Computed values

delafossite ScAgO2, (01-12) surface plane, O termination above AgSc, from the bulk band edges by HSE06 hybrid DFT => surface ionization energy 6.14 eV
Ge3F8 (P21/c), (010) surface, ending in 2 F over GeF, from the bulk band edges by r2SCAN+rVV10 => surface ionization energy 8.46 eV
Sr2Ti2As2OF2 (I4/mmm), (103) surface, ending in As over F, from the bulk band edges by r2SCAN meta-GGA => surface ionization energy 3.74 eV
CrMnCuO4 (No. 74), (110) surface plane, MnCrO2 termination above 2 O, from the bulk band edges by HSE06 hybrid DFT => surface ionization energy 5.54 eV
SnSSe, sheet by DFT (PBEsol) (remark: doubtful) => ionization potential 6.29 eV
SnZnCu2Se2S2 (No. 42), (010) surface plane, ZnSnS2 termination above Se, from the bulk band edges by r2SCAN meta-GGA => surface ionization energy 5.21 eV
NiF3 (R-3), (10-11) surface, ending in F over F and Ni, from the bulk band edges by HSE06 hybrid DFT (remark: The electron affinity lies outside the usual range, so it may be wrong) => surface ionization energy 11.94 eV
NaTb(SO4)2·H2O (No. 152), (10-10) surface plane, O termination above O and O, from the bulk band edges by r2SCAN meta-GGA (remark: 4f levels left out) => surface ionization energy 8.16 eV